We ran DFT (r2SCAN) on orthorhombic Mg3Nb2O8 (Cmce) and found that its volume is 12 Å³ per atom. We ran B3LYP on Ba4Ru3O10 (Cmce) and found that its volume is 15 Å³ per atom.